First-principles data

According to r²SCAN, inverse spinel magnesium aluminate (No. 91) has a unit cell volume of 259.6 Å³ and a number of formula units Z of 4.
According to GGA-PBE, Si₃B₄O₁₂ (No. 146) has a volume of the conventional unit cell (hexagonal axes, 57 atoms) of 1552 Å³.
At the DFT-LDA level, PtNiSi2 (Pmn21) shows a cell volume V (8 atoms) of 105.4 Å³ and a volume per atom of 13.17 Å³.
At the r²SCAN level, ZnBe2S3 (Cc) shows a unit-cell volume of 383.8 Å³ and a number of atoms in the cell of 24.
According to r²SCAN+rVV10, CsHO (Cmc21) has a cell volume (12 atoms) of 213.9 Å³.
At the HSE06+D3(BJ) level, C₄H₆Se (No. 15) shows a unit cell volume of 1464 Å³, a number of formula units Z of 12 and a volume per atom of 11.09 Å³.
At the DFT-LDA level, Ti₄Si₃Ge (No. 65) shows a conventional cell volume of 226.3 Å³ and a number of atoms in the cell of 16.
At the GGA-PBEsol level, Rh₇Si (No. 225) shows a unit cell volume (Z = 4) of 425.6 Å³ and a volume per atom of 13.30 Å³.
According to GGA-PBE, YAlN2 (R-3m) has a unit-cell volume (hexagonal axes, Z = 3) of 138.9 Å³.
At the rigid-ion Morse (force field) level, SnSi₃O₈ (No. 65) shows a cell volume V (24 atoms) of 220.6 Å³.
At the PBE+D3(BJ) level, tetragonal BiOCl (P4/nmm) shows a cell volume of 111.7 Å³ and a number of atoms in the cell of 6.
At the CHGNet 0.3.0 (machine-learned potential) level, MgZnW₂O₈ (No. 3) shows a cell volume of 138.3 Å³, a number of formula units Z of 1 and a volume per atom of 11.52 Å³.
According to SevenNet-l3i5 (machine-learned potential), ScNbMo2Fe2 (Imm2) has a conventional cell volume (Z = 2) of 186.9 Å³.
At the r²SCAN level, Ni₃In₂Au (No. 191) shows a unit cell volume (Z = 1) of 99.62 Å³ and a volume per atom of 16.60 Å³.
According to WC, CaB₂ZrS₃O₃ (No. 1) has a unit cell volume (10 atoms) of 149.3 Å³.
According to PET-OMAD-S (machine-learned potential), CsRb₃Mg₂Sn₂ (No. 6) has a unit cell volume of 339.9 Å³ and a number of atoms in the cell of 8.